Simulation summary

Y2CuAg2 (space group I4/mmm)
functional: DFT-r2SCAN
unit cell volume (Z = 2): 211.2 Å³
volume per atom: 21.12 Å³

6H-CdI2 (space group P3m1)
functional: DFT (LDA)
unit cell volume: 301.0 Å³
number of formula units Z: 3

Ni6SnSb (space group P4/mmm)
functional: DFT-r2SCAN
unit cell volume (8 atoms): 100.9 Å³

Ca3N2 (space group Pn-3m)
functional: r2SCANh
unit cell volume: 186.2 Å³
number of formula units Z: 2

LiBeAs (space group P4/nmm)
functional: WC
unit cell volume: 85.44 Å³
number of formula units Z: 2

C4H6Cl2CuN2O2 (space group Pc)
functional: r2SCAN+rVV10
unit cell volume: 358.7 Å³
number of formula units Z: 2
volume per atom: 10.55 Å³

WFe3Co8Ga4 (space group P4/mmm)
functional: DFT-r2SCAN
unit cell volume: 189.1 Å³
number of atoms in the cell: 16

AgZnInSeS2 (space group P1)
functional: DFT-PBEsol
remark: doubtful: it relaxed to a cell whose proportions differ from the given one's by over 8%
unit cell volume (12 atoms): 278.5 Å³
volume per atom: 23.21 Å³

chalcopyrite ZnGeSb2 (space group I-42d)
functional: DFT (LDA)
unit cell volume (16 atoms): 432.3 Å³

YZnNiGe2 (space group I-4m2)
functional: SevenNet-l3i5 (machine-learned potential)
unit cell volume (Z = 2): 173.2 Å³

BaPdTe (space group I41md)
functional: r2SCAN+rVV10
unit cell volume (12 atoms): 348.6 Å³

Sn3GeO8 (space group P-4m2)
functional: DFT-r2SCAN
unit cell volume: 153.8 Å³
number of formula units Z: 1
volume per atom: 12.82 Å³

CoS2 (space group Pa-3)
functional: DFT-PBE
unit cell volume: 167.2 Å³
number of formula units Z: 4
volume per atom: 13.93 Å³

YZnNiSn2 (space group I-4m2)
functional: DFT-r2SCAN
unit cell volume: 205.3 Å³
number of atoms in the cell: 10

ScMnPt6 (space group P4/mmm)
functional: DFT-r2SCAN
unit cell volume (8 atoms): 123.0 Å³

Mn2FeCo3Si6 (space group C2/m)
functional: optPBE-vdW
unit cell volume (24 atoms): 259.9 Å³

BaLa5Se8 (space group I-4)
functional: SevenNet-0 (machine-learned potential)
unit cell volume: 782.6 Å³
number of formula units Z: 2

InAl2As3 (space group Imm2)
functional: PET-OMAD-S (machine-learned potential)
unit cell volume (12 atoms): 294.1 Å³

SmScRu2Si2 (space group Pmn2_1)
functional: DFT-r2SCAN
unit cell volume: 207.7 Å³
number of formula units Z: 2
volume per atom: 17.31 Å³

Cu3Ni3In2Sb2 (space group Pmm2)
functional: DFT-PBEsol
unit cell volume: 159.4 Å³
number of atoms in the cell: 10

Na3Ac2USe6 (space group C2/m)
functional: r2SCAN+rVV10
unit cell volume: 694.6 Å³
number of formula units Z: 2
volume per atom: 28.94 Å³

BaAuO2 (space group C2/m)
functional: DFT-PBEsol
unit cell volume (8 atoms): 180.7 Å³

LiWN2 (space group P6_3/mmc)
functional: DFT-r2SCAN
unit cell volume: 76.80 Å³
number of formula units Z: 2

TiPN3 (space group Amm2)
functional: PET-OMAD-S (machine-learned potential)
unit cell volume: 127.5 Å³
number of formula units Z: 2

Pt4Au (space group R-3m)
functional: OFR2
unit cell volume (hexagonal axes, Z = 3): 232.4 Å³
volume per atom: 15.50 Å³

ScSbO4 (space group I-4m2)
functional: DFT-r2SCAN
unit cell volume (12 atoms): 159.6 Å³

Sc2Pd4ZnSn (space group R-3m)
functional: DFT-r2SCAN
unit cell volume (hexagonal axes): 399.1 Å³
number of formula units Z: 3
volume per atom: 16.63 Å³

Ca7As3N2 (space group Cmmm)
functional: r2SCAN+rVV10
unit cell volume (24 atoms): 523.9 Å³

C18H10Te2 (space group P2_1/c)
functional: rVV10
unit cell volume (Z = 2): 687.6 Å³

TaNbSb2 (space group Pc)
functional: DFT-PBEsol
unit cell volume: 165.3 Å³
number of formula units Z: 2

AgAu2Bi (space group F-43m)
functional: SevenNet-0 (machine-learned potential)
unit cell volume: 337.4 Å³
number of formula units Z: 4

Heusler Rh2CuSn (space group Fm-3m)
functional: B3LYP
unit cell volume: 243.5 Å³
number of atoms in the cell: 16
volume per atom: 15.22 Å³